1. MgGa3 (space group I4/mmm): r2SCAN meta-GGA total magnetic moment 0.00 μB per formula unit